Calculated properties

strontium copper tetrasilicate in P4/ncc, #130 by r²SCAN+U -> E_VBM − E_VBM(opposite spin) 0.61 eV, E_CBM(opposite spin) − E_CBM 1.68 eV
RbNiCr₂O₈ in P-3, #147 by r²SCAN+U -> E_VBM − E_VBM(opposite spin) 0.30 eV, E_CBM(opposite spin) − E_CBM 1.37 eV